DFT results

When Ti$_{4}$Fe$_{3}$RuAl$_{8}$ [P$\bar{4}$3m, #215] is calculated with DFT-HSE06, the density is 5.247 g/cm³, the mean distance to the nearest neighbour is 2.569 Å, the lattice constant a is 5.981 Å, the mean distance from Ru to its 8 nearest neighbours is 2.623 Å and the mean distance from Fe to its 8 nearest neighbours is 2.579 Å.